We ran DFT (r2SCAN) on orthorhombic MnPt$_2$Al$_8$ (Immm, orthorhombic) and found that its main component V$_{zz}$ of the EFG tensor at Mn is -1.27 ×10²¹ V/m², its magnitude of e²qQ/h at the Mn site is 10.1 MHz and its highest-frequency Mn NQR line is 2.89 MHz. We ran DFT (r2SCAN) on trigonal IrCdTlH$_6$ (P312, trigonal) and found that its main component V$_{zz}$ of the EFG tensor at Cd is 22.6 ×10²¹ V/m², its electric field gradient asymmetry η at the cadmium nucleus is 0.00, its main component V$_{zz}$ of the EFG tensor at Tl is -8.86 ×10²¹ V/m², its electric field gradient asymmetry η at the thallium nucleus is 0.00, its main component V$_{zz}$ of the EFG tensor at H is 1.26 ×10²¹ V/m² and its electric field gradient asymmetry η at the hydrogen nucleus is 0.18. When Ca2TeAt2 (P-3m1) is calculated with r²SCAN+rVV10, the main component V$_{zz}$ of the EFG tensor at At is 4.00 ×10²¹ V/m² and the electric field gradient asymmetry η at the astatine nucleus is 0.00. When monoclinic Sr$_3$UZr$_2$N$_6$ (C2/m, monoclinic) is calculated with DFT (r2SCAN), the main component V$_{zz}$ of the EFG tensor at Zr is 4.52 ×10²¹ V/m², the electric field gradient asymmetry η at the zirconium nucleus is 0.01, the magnitude of e²qQ/h at the Zr site is 19.2 MHz and the highest-frequency Zr NQR line is 5.77 MHz. We ran DFT (r2SCAN) on hexagonal Ti$_2$GeN (P6$_3$/mmc, hexagonal) and found that its main component V$_{zz}$ of the EFG tensor at Ti is 0.39 ×10²¹ V/m², its electric field gradient asymmetry η at the titanium nucleus is 0.00, its magnitude of e²qQ/h at the Ti site is 2.36 MHz, its highest-frequency Ti NQR line is 0.505 MHz, its main component V$_{zz}$ of the EFG tensor at Ge is -19.4 ×10²¹ V/m² and its electric field gradient asymmetry η at the germanium nucleus is 0.00. When CaLaAuTe3 (C2/m) is calculated with r²SCAN+rVV10, the main component V$_{zz}$ of the EFG tensor at Ca is -1.55 ×10²¹ V/m², the electric field gradient asymmetry η at the calcium nucleus is 0.52, the magnitude of e²qQ/h at the Ca site is 1.53 MHz, the highest-frequency Ca NQR line is 0.319 MHz, the main component V$_{zz}$ of the EFG tensor at La is 2.29 ×10²¹ V/m² and the electric field gradient asymmetry η at the lanthanum nucleus is 0.36. We ran DFT (r2SCAN) on orthorhombic YbFe$_2$Al$_{10}$ (Cmcm, orthorhombic) and found that its main component V$_{zz}$ of the EFG tensor at Fe is 1.52 ×10²¹ V/m² and its electric field gradient asymmetry η at the iron nucleus is 0.18. We ran r²SCAN+U on monoclinic Li$_4$NiGeO$_6$ (C2, monoclinic) and found that its main component V$_{zz}$ of the EFG tensor at Ni is -0.25 ×10²¹ V/m², its electric field gradient asymmetry η at the nickel nucleus is 0.98, its magnitude of e²qQ/h at the Ni site is 0.975 MHz, its highest-frequency Ni NQR line is 0.560 MHz, its main component V$_{zz}$ of the EFG tensor at Ge is 1.48 ×10²¹ V/m² and its electric field gradient asymmetry η at the germanium nucleus is 0.31.